- tetragonal VMoBr6 [P4_2/m, #84]: r2SCAN+U+rVV10 unit cell volume (Z = 2) 484.8 Å³, volume per atom 30.30 Å³
- monoclinic In2GeTe6 [C2/c, #15]: r2SCANh volume of the conventional unit cell 1476 Å³, number of formula units Z 4
- orthorhombic HfW2VO8 [C222, #21]: PBEsol cell volume V 267.2 Å³, number of formula units Z 2
- hexagonal KSnN [P6_3mc, #186]: optB86b-vdW unit cell volume (Z = 2) 123.1 Å³
- monoclinic Li2HfWN4 [Pc, #7]: r²SCAN cell volume V 193.4 Å³, number of formula units Z 2
- rhombohedral Y2O3 [R-3c, #167]: RPBE unit cell volume (hexagonal axes, 30 atoms) 454.3 Å³
- monoclinic BaP3 [C2/m, #12]: r²SCAN unit cell volume (16 atoms) 400.6 Å³
- cubic MgCd3O4 [P-43m, #215]: MACE-MPA-0+D3(BJ) (machine-learned potential) volume of the conventional unit cell 122.3 Å³, number of formula units Z 1
- tetragonal Zr4PdAu [P4/mmm, #123]: HSE06 unit-cell volume (6 atoms) 123.2 Å³
- orthorhombic TiCoNiZn [F222, #22]: r²SCAN cell volume (16 atoms) 192.7 Å³, volume per atom 12.05 Å³
- B2 PtAl: EAM (force field) cell volume (Z = 1) 30.84 Å³
- monoclinic Y3Ga8 [C2/m, #12]: r²SCAN cell volume V 437.6 Å³, number of formula units Z 2
- tetragonal InGa4As5 [I-4, #82]: WC unit-cell volume (20 atoms) 478.8 Å³
- orthorhombic Cr3B4 [Immm, #71]: PBEsol volume of the unit cell 108.9 Å³, number of atoms in the cell 14
- tetragonal Sn8PbGe [P4/m, #83]: WC unit cell volume (10 atoms) 269.1 Å³, volume per atom 26.91 Å³
- La2Ni3ZnSb4 [P-4m2]: PET-OMat-S (machine-learned potential) volume of the conventional unit cell (10 atoms) 212.2 Å³
- monoclinic InSb3Se3Te3 [Pm, #6]: LDA cell volume (Z = 1) 279.9 Å³, volume per atom 27.99 Å³
- monoclinic Cu2CdMnIn2O6 [Pm, #6]: r2SCAN+U conventional cell volume 169.1 Å³, number of formula units Z 1, volume per atom 14.09 Å³
- C16 Zr2Ni: PBE unit-cell volume 220.5 Å³, number of atoms in the cell 12
- monoclinic Al2Te3 [Cc, #9]: PET-OMat-S (machine-learned potential) cell volume (Z = 4) 662.6 Å³, volume per atom 33.13 Å³
- orthorhombic In3GaPSb3 [Pmm2, #25]: optB88-vdW unit cell volume 261.0 Å³, number of atoms in the cell 8
- rhombohedral Ag3SF [R3, #146]: SevenNet-0 (machine-learned potential) cell volume (hexagonal axes, 15 atoms) 301.3 Å³
- trigonal La2GeI2 [P-3m1, #164]: rVV10 unit cell volume (Z = 1) 190.4 Å³
- Si6C4SnGe [Cm]: LDA cell volume V 340.3 Å³, number of atoms in the cell 24